Simulation summary

Within hybrid DFT (HSE06), H substituting for O in IrO2 (space group Pa-3) (3.12% H) is found to have a density of states N(E) averaged over approximately E_F ± 0.4 eV of 0.495 states/eV per atom. Within vdW-DF2, a neutral vacant Zr site (VZr) (site 2 of 3) in ordered Hf0.375Zr0.625N (space group P-1, no. 2) (32-atom simulation cell) is found to have a density of states N(E) averaged over approximately E_F ± 0.4 eV of 0.290 states/eV per atom. Within HSE03, PdPt6Mg (space group Fm-3m, no. 225) is found to have a density of states N(E) averaged over approximately E_F ± 0.4 eV of 0.799 states/eV per atom. Within PBEsol+SOC, CoFe3Ca2Si4 (space group C222, no. 21) is found to have a density of states N(E) averaged over approximately E_F ± 0.4 eV of 0.834 states/eV per atom, a largest atomic spin magnetic moment of 1.448 Bohr magnetons and a largest orbital moment magnitude on any atom of 0.044 Bohr magnetons. SnIn2La (space group P4/mmm, no. 123) was studied in vdW-DF3-opt1, where its density of states N(E) averaged over approximately E_F ± 0.4 eV equals 0.532 states/eV per atom. RuFeCaBa3O9 (space group P3m1, no. 156) was studied in PBEsol+SOC, where its density of states N(E) averaged over approximately E_F ± 0.4 eV equals 0.390 states/eV per atom, its largest atomic spin magnetic moment equals 2.103 Bohr magnetons and its largest orbital moment magnitude on any atom equals 0.064 Bohr magnetons. Within DFT (LDA), Al3B3Sb4As2 (space group P3m1) (-2.4% biaxial strain in the (0001) plane) is found to have a density of states N(E) averaged over approximately E_F ± 0.4 eV of 0.146 states/eV per atom. A vanadium-for-Mo substitution (site 1 of 4) in Mo7Nb (space group P4/mmm, no. 123) (1/28 substitution) was studied in GAM, where its density of states N(E) averaged over approximately E_F ± 0.4 eV equals 0.521 states/eV per atom. A Sn-for-Zr substitution (SnZr) (site 3 of 3) in Zr5ScN6 (space group C2/m, no. 12) (1/15 substitution) was studied in DFT (PBEsol), where its density of states N(E) averaged over approximately E_F ± 0.4 eV equals 0.297 states/eV per atom. Within DFT (r2SCAN), IrGe4 (space group P3121) (+2% uniaxial strain along [11-20]) is found to have a density of states N(E) averaged over approximately E_F ± 0.4 eV of 0.204 states/eV per atom, a ΔE vs. the undeformed cell of 3.176 meV atom⁻¹ and an applied uniaxial stress (σ > 0 for tension) of 3.012 GPa. Within HISS, Sc4BBrCl4 (space group C2/m, no. 12) is found to have a density of states N(E) averaged over approximately E_F ± 0.4 eV of 0.281 states/eV per atom. CsCl-type RhMn (FM configuration) was studied in DFT (PBEsol), where its density of states N(E) averaged over approximately E_F ± 0.4 eV equals 0.772 states/eV per atom, its spin polarization near E_F equals 70.68 % and its largest atomic spin magnetic moment equals 3.354 Bohr magnetons. Experimentally, RhMn (tetragonal CuAu (L1_0) type, P4/mmm) has an ordered moment of 2.3 μB (for Mn, 77 K, neutron diffraction). AlZnMg2 (space group P2_1/m, no. 11) (P21/m-type order, 0% pairs of dissimilar atoms) was studied in DFT (r2SCAN), where its density of states N(E) averaged over approximately E_F ± 0.4 eV equals 0.328 states/eV per atom and its energy per atom referenced to the Amm2 atomic arrangement equals 13.05 meV atom⁻¹. titanium(IV) telluride (TiTe2) (space group Pa-3, no. 205) was studied in LDA (VWN), where its density of states N(E) averaged over approximately E_F ± 0.4 eV equals 1.524 states/eV per atom and its spin polarization near E_F equals 30.99 %. Within r2SCAN+SOC, ZnPd2Pt9 (space group P4/mmm, no. 123) is found to have a density of states N(E) averaged over approximately E_F ± 0.4 eV of 1.089 states/eV per atom. Within r2SCAN+SOC, Al4Co6VMn (space group I4/mmm, no. 139) (remark: doubtful) is found to have a density of states N(E) averaged over approximately E_F ± 0.4 eV of 0.394 states/eV per atom, a largest atomic spin magnetic moment of 3.271 Bohr magnetons and a largest orbital moment magnitude on any atom of 0.029 Bohr magnetons. Within DFT (PBEsol), TaNb2Mo2Si10 (space group Fmmm) is found to have a density of states N(E) averaged over approximately E_F ± 0.4 eV of 0.282 states/eV per atom. Within DFT (r2SCAN), ZnNiY2 (space group Fm-3m, no. 225) is found to have a density of states N(E) averaged over approximately E_F ± 0.4 eV of 0.634 states/eV per atom. Sn7Ge3PbSi (space group P3m1) (at 4.5 GPa) was studied in DFT (PBEsol), where its density of states N(E) averaged over approximately E_F ± 0.4 eV equals 0.097 states/eV per atom. Within DFT (PBEsol), MoTa3O8 (space group I4/mmm, no. 139) is found to have a density of states N(E) averaged over approximately E_F ± 0.4 eV of 0.727 states/eV per atom, a spin polarization near E_F of 28.61 % and a largest atomic spin magnetic moment of 1.270 Bohr magnetons. Pt6Ag3Ni2Co (space group Pm, no. 6) was studied in DFT (PBEsol), where its density of states N(E) averaged over approximately E_F ± 0.4 eV equals 1.156 states/eV per atom, its spin polarization near E_F equals -24.72 % and its largest atomic spin magnetic moment equals 1.976 Bohr magnetons. A Sb-for-Nb substitution (SbNb) (site 1 of 3) in Nb3Ta5C2N2 (space group P3m1, no. 156) (1/12 substitution) was studied in hybrid DFT (HSE06), where its density of states N(E) averaged over approximately E_F ± 0.4 eV equals 0.322 states/eV per atom. Within rMS-RPBEl, Mg2RuAg (space group P4/mmm) is found to have a density of states N(E) averaged over approximately E_F ± 0.4 eV of 0.512 states/eV per atom. Within DFT (PBEsol), Cu (space group Fm-3m) is found to have a density of states N(E) averaged over approximately E_F ± 0.4 eV of 0.298 states/eV per atom. Neutral La on the Al site (LaAl) in AlGa3La (space group I4mm, no. 107) (25-atom simulation cell) was studied in DFT (r2SCAN), where its density of states N(E) averaged over approximately E_F ± 0.4 eV equals 0.408 states/eV per atom. Within DFT (r2SCAN), ordered Mo0.5W0.5 (space group P4/mmm, no. 123) (periodic 3/3 multilayer) is found to have a density of states N(E) averaged over approximately E_F ± 0.4 eV of 0.522 states/eV per atom, a Poisson's ratio (Hill) of 0.303, a polycrystalline longitudinal elastic wave velocity v_l of 5.671 km s⁻¹, a transverse wave speed c_T in a polycrystalline solid of 3.014 km s⁻¹ and a θ_D from elastic constants of 399.9 K. Within DFT (PBEsol), a neutral As vacancy in Ga2NAs (space group R3m) (28-atom cell) (remark: doubtful) is found to have a density of states N(E) averaged over approximately E_F ± 0.4 eV of 0.110 states/eV per atom. A neutral Ta vacancy (next to 4 Mo and 4 Ta) in Ta2WMo2 (space group Fmm2) (35-atom cell) was studied in DFT (PBEsol), where its density of states N(E) averaged over approximately E_F ± 0.4 eV equals 0.674 states/eV per atom. W6Hf7O30 (space group P3, no. 143) was studied in DFT (r2SCAN), where its density of states N(E) averaged over approximately E_F ± 0.4 eV equals 0.182 states/eV per atom. IrNb (space group Pmma, no. 51) was studied in rVV10, where its density of states N(E) averaged over approximately E_F ± 0.4 eV equals 0.915 states/eV per atom. MnAu14Sn (space group P4/mmm) was studied in BEEF-vdW, where its density of states N(E) averaged over approximately E_F ± 0.4 eV equals 0.376 states/eV per atom, its spin polarization near E_F equals -11.12 % and its largest atomic spin magnetic moment equals 4.145 Bohr magnetons. Ni4Li2As3P (space group Amm2, no. 38) was studied in SOGGA11, where its density of states N(E) averaged over approximately E_F ± 0.4 eV equals 0.621 states/eV per atom and its excess enthalpy over a mechanical mixture of I4/mmm LiNi2P2 and I4/mmm LiNi2As2 equals 6.316 meV atom⁻¹.